Computed values

La2MgO4 in P42/ncm, no. 138 | DFT (r2SCAN) | high-frequency dielectric constant 4.45 | minimum optical phonon frequency at q = 0 76 cm⁻¹ | wavenumber of the highest vibrational mode at the Brillouin zone center with TO–LO splitting 697 cm⁻¹ | average frequency of the IR-active modes 190 cm⁻¹
orthorhombic SiS2 | r²SCAN and r²SCAN+rVV10 | high-frequency dielectric constant 3.93 | lattice contribution to the permittivity ε_latt 1.14 | refraction index 1.98 | birefringence magnitude 0.359 | reflectivity below the band gap 0.109 | αe 8.61 Å³ per formula unit
Ca3Mo2Si3O12 in Ia-3d | hybrid DFT (HSE06) | high-frequency dielectric constant 3.45 | refraction index 1.86 | birefringence magnitude 0.000 | reflectivity below the band gap 0.090 | αe 24.9 Å³ per formula unit
Li3AlMo2O6(AsO4)2 in P-1, no. 2 | DFT (r2SCAN) | high-frequency dielectric constant 3.62 | lattice contribution to the permittivity ε_latt 11.5 | refraction index 1.90 | birefringence magnitude 0.238 | reflectivity below the band gap 0.097 | αe 27.3 Å³ per formula unit
NaY2OsO6 in P21/c, no. 14 | hybrid DFT (HSE06) | high-frequency dielectric constant 4.28 | refraction index 2.07 | birefringence magnitude 0.073 | reflectivity below the band gap 0.121 | αe 15.3 Å³ per formula unit
AgMnO2 in Cmcm, no. 63 | r²SCAN+U and HSE06 | high-frequency dielectric constant 5.80 | lattice contribution to the permittivity ε_latt 4.14 | refraction index 2.41 | birefringence magnitude 0.315 | reflectivity below the band gap 0.171 | αe 7.42 Å³ per formula unit
LiNbO2 in P63/mmc, no. 194 | r²SCANh | high-frequency dielectric constant 8.07 | minimum optical phonon frequency at q = 0 72 cm⁻¹ | wavenumber of the highest vibrational mode at the Brillouin zone center with TO–LO splitting 748 cm⁻¹
CsPdAlF6 in Pnma, no. 62 | r²SCAN and HSE06 | high-frequency dielectric constant 2.30 | lattice contribution to the permittivity ε_latt 4.52 | refraction index 1.52 | birefringence magnitude 0.058 | reflectivity below the band gap 0.042 | αe 10.0 Å³ per formula unit